Calculations on Sr2AlNbO6 (Fm-3m, cubic) (+3.6% uniaxial strain along [111], other dimensions held) with DFT (PBEsol) (remark: doubtful: the result may have an error that comes from the set-up or the analysis) yield a hole mass (harmonic mean over directions) of 1.186 m_e.
Calculations on Cu4Cd2HfSnS8 (Amm2) with HSE06 hybrid DFT yield a hole mass (harmonic mean over directions) of 0.590 m_e and an energy of mixing from Cu2CdSnS4 and Cu2CdHfS4 in the I-42m structure of 0.501 meV/atom.
With DFT (PBEsol), we obtain for Zn4S2SeTe (I-42m, tetragonal) a hole mass (harmonic mean over directions) of 0.262 m_e.
Calculations on Pb4CdTe5 (I4/mmm, tetragonal) with r2SCAN meta-GGA (remark: doubtful) yield a hole mass (harmonic mean over directions) of 0.170 m_e.
Calculations on La4SiGeBr4 (P2/m, monoclinic) with PBEsol+D3(BJ)+SOC (remark: doubtful: the gap is so narrow that the bands may be inverted) yield a hole mass (harmonic mean over directions) of 0.732 m_e.
With DFT-LDA, we obtain for InGaMgO4 (R3m, rhombohedral) (+0.8% biaxial strain in the (0001) plane) (remark: doubtful) a hole mass (harmonic mean over directions) of 2.474 m_e.
With rMS-RPBEl, we obtain for Mg2MnCl6 (C2/m, monoclinic) (spins ferromagnetic) (remark: doubtful) a hole mass (harmonic mean over directions) of 1.681 m_e.
Calculations on Bi2Sb2STe5 (R3m, rhombohedral) (-1% uniaxial strain along [11-20]) with rev-vdW-DF2 (remark: doubtful: the gap is so narrow that the bands may be inverted) yield a hole mass (harmonic mean over directions) of 0.152 m_e.
With r2SCAN meta-GGA, we obtain for Sr4Hf3O10 (I4/mmm, tetragonal) (+1% biaxial strain in the (110) plane, other dimensions held) a hole mass (harmonic mean over directions) of 1.390 m_e, an energy relative to the unstrained cell of 2.967 meV/atom and a mean in-plane stress, positive in tension of 3.497 GPa.
With r2SCAN meta-GGA, we obtain for SrCu2O2 (I4_1/amd, tetragonal) (-1.5% biaxial strain in the (100) plane) a hole mass (harmonic mean over directions) of 0.765 m_e, an energy relative to the unstrained cell of 4.145 meV/atom and a mean in-plane stress, positive in tension of -2.901 GPa.
With MS-PBEl, we obtain for Ag2Ga2SeSTe2 (P1, triclinic) a hole mass (harmonic mean over directions) of 0.174 m_e.
Calculations on a 2D sheet of ScSb3Se4Te2 (+1% uniaxial strain in its plane, at right angles to a shortest lattice vector) with r2SCAN meta-GGA yield a hole mass (harmonic mean over directions) of 0.683 m_e, an energy relative to the unstrained cell of 0.474 meV/atom and a uniaxial stress, positive in tension of 0.571 N/m.